With HSE06 with spin-orbit coupling where it matters, averaged at 300 K, over all directions, we obtain for SiOS (space group C2221) a ⟨mh*⟩ (HSE06) of 2.84 m0.